DFT results

HSE06 run on Fe2WMoAs4 (Pm, monoclinic) finished: volume of the conventional unit cell = 126.1 Å³, number of formula units Z = 1
GFN1-xTB (tight binding) run on CoNi3Si8 (Cmmm) finished: volume of the conventional unit cell = 349.0 Å³, number of atoms in the cell = 24
HSE12s run on Au2PSe (R-3m) finished: volume of the conventional unit cell (hexagonal axes) = 222.6 Å³, number of atoms in the cell = 12
SG4 run on cubic PdSe2 finished: volume of the conventional unit cell = 230.5 Å³, number of atoms in the cell = 12, volume per atom = 19.21 Å³
PET-OMat-S (machine-learned potential) run on Ni2RuPtSi4 (Pm, monoclinic) finished: volume of the conventional unit cell (Z = 1) = 107.4 Å³
MACE-MPA-0 (machine-learned potential) run on paraelectric Al2BaO4 finished: volume of the conventional unit cell (14 atoms) = 216.7 Å³
r²SCAN run on RuO2 (P2_1/c, monoclinic) finished: volume of the conventional unit cell = 122.0 Å³, number of atoms in the cell = 12, volume per atom = 10.17 Å³
r2SCAN+U run on NiMg7O8 (P4/mmm, tetragonal) finished: volume of the conventional unit cell = 148.3 Å³, number of atoms in the cell = 16
r²SCAN run on ZnNi5Fe4 (Pmmm, orthorhombic) finished: volume of the conventional unit cell (10 atoms) = 112.8 Å³, volume per atom = 11.28 Å³
r2SCAN+rVV10 run on HfNa2I6 (R-3, rhombohedral) finished: volume of the conventional unit cell (hexagonal axes, Z = 3) = 1011 Å³
r2SCAN+U run on K2NiF4-type MnSr2O4 finished: volume of the conventional unit cell = 179.3 Å³, number of formula units Z = 2, volume per atom = 12.81 Å³
MACE-MPA-0+D3(BJ) (machine-learned potential) run on BiInKCs (R3m, rhombohedral) finished: volume of the conventional unit cell (hexagonal axes, 12 atoms) = 526.0 Å³
r2SCAN+rVV10 run on P2O5 (P21/m) finished: volume of the conventional unit cell = 326.8 Å³, number of formula units Z = 4
GGA-PBE run on MgSn7O8 (R3m) finished: volume of the conventional unit cell (hexagonal axes, Z = 3) = 982.9 Å³
r2SCAN+U+rVV10 run on TiMnSe4 (P2/m, monoclinic) finished: volume of the conventional unit cell (Z = 1) = 132.2 Å³
LDA run on ZnCdMgS3 (Imm2, orthorhombic) finished: volume of the conventional unit cell = 260.8 Å³, number of atoms in the cell = 12